| Compound | Symmetry | Theory | Remark | Result |
|---|---|---|---|---|
| In$_{2}$Ni$_{5}$Si$_{4}$O$_{16}$ | C2/m, monoclinic | r²SCAN+U | - | unit cell volume 545.4 Å³; number of atoms in the cell 54 |
| gallium aluminum arsenide GaAlAs$_{2}$ | R3m, rhombohedral | HSE06 hybrid DFT | - | unit-cell volume (hexagonal axes) 550.6 Å³; number of formula units Z 6; volume per atom 22.94 Å³ |
| Fr2GeB4O9 | C2 | r2SCAN meta-GGA | - | conventional cell volume (Z = 2) 476.8 Å³; volume per atom 14.90 Å³ |
| actinium beryllium oxide Ac$_{4}$Be$_{3}$O$_{9}$ | Amm2, orthorhombic | HSEsol | - | unit cell volume (32 atoms) 489.0 Å³ |
| SiSn | P63mc | r²SCAN+D3(BJ)+SOC | - | unit cell volume (12 atoms) 322.1 Å³; volume per atom 26.84 Å³ |
| C | Fd-3m | PBE+D2 | - | cell volume V 45.27 Å³; number of atoms in the cell 8 |
| delafossite CuAlO2 | R-3m | PET-OMat-S (machine-learned potential) | - | volume of the unit cell (hexagonal axes) 122.4 Å³; number of atoms in the cell 12 |
| WNbSSe$_{3}$ | P3m1, trigonal | PBE+D3(BJ) | - | conventional cell volume 118.8 Å³; number of formula units Z 1 |
| WRu$_{2}$Ga intermetallic | P4/mmm, tetragonal | r²SCAN+D3(BJ)-ATM+SOC | - | cell volume V (4 atoms) 55.92 Å³ |
| W3Nb2 | I4/mmm | LAK | - | unit cell volume (Z = 2) 172.3 Å³ |
| potassium lutetium bismuth oxide K$_{3}$LuBi$_{2}$O$_{8}$ | P-3m1, trigonal | SevenNet-0 (machine-learned potential) | - | conventional cell volume (Z = 1) 263.3 Å³ |
| Li2FeO3 | Cc | r²SCAN+U | - | unit cell volume 200.6 Å³; number of atoms in the cell 24; volume per atom 8.360 Å³ |
| GaAlP2 | P3m1 | PET-MAD-S 1.6 (machine-learned potential) | - | unit-cell volume (4 atoms) 81.73 Å³ |
| TiWCu intermetallic | P4/nmm, tetragonal | EAM (force field) | - | unit cell volume 92.13 Å³; number of formula units Z 2 |
| K2MnRh2S6 | C2/m | r2SCAN meta-GGA | - | cell volume 471.5 Å³; number of formula units Z 2 |
| Ti$_{2}$MoAl$_{2}$ intermetallic | C2/m, monoclinic | r2SCAN meta-GGA | - | volume of the unit cell (10 atoms) 158.9 Å³ |
| double perovskite NbAlCa$_{2}$O$_{6}$ | - | DFT-LDA | - | cell volume V 213.0 Å³; number of atoms in the cell 20; volume per atom 10.65 Å³ |
| η-Sn$_{4}$Au | Ccce, orthorhombic | optB86b-vdW | - | unit cell volume 512.4 Å³; number of formula units Z 4 |
| zirconium rhodium arsenide Zr$_{2}$RhAs | Amm2, orthorhombic | r2SCAN meta-GGA | - | cell volume (8 atoms) 149.0 Å³; volume per atom 18.62 Å³ |
| nickel beryllium silicide NiBeSi$_{3}$ | R3m, rhombohedral | r2SCAN meta-GGA | - | unit cell volume (hexagonal axes, 15 atoms) 228.5 Å³; volume per atom 15.23 Å³ |
| Ba2RuCdN | P4/mmm | r²SCAN+SOC | - | unit cell volume (5 atoms) 130.3 Å³; volume per atom 26.05 Å³ |
| FeCo$_{2}$ intermetallic | Cmmm, orthorhombic | GGA-PBEsol | not the ground state | cell volume V 61.32 Å³; number of atoms in the cell 6 |
| MnAu intermetallic | Pm-3m, cubic | vdW-DF | - | volume of the unit cell (Z = 1) 35.01 Å³ |
| mercury zinc sulfide Hg$_{3}$Zn$_{5}$S$_{8}$ | P3m1, trigonal | r2SCAN meta-GGA | - | volume of the conventional unit cell 348.9 Å³; number of atoms in the cell 16 |